We ran r2SCAN with HSE06 band edges on the a-Al2O3/Hf3Pt interface (remark: a learned potential made the glass; doubtful) and found that its p-type Schottky barrier height is 4.566 eV.